| compound | symmetry | case | method | wavenumber below which modes carry 50% of the heat in a polycrystal with 100 nm grains [cm⁻¹] | wavenumber below which modes carry 90% of the heat in a polycrystal with 100 nm grains [cm⁻¹] |
|---|---|---|---|---|---|
| CrN | P63/mmc | at a temperature of 300 K | r²SCAN | 203 | 334 |